RhW<sub>2</sub>Ta<sub>3</sub> in P4/mmm / r²SCAN / N(E<sub>F</sub>) 0.72 per eV per atom
Ca2Al3Ge in R-3m / r²SCAN / N(E<sub>F</sub>) 0.38 per eV per atom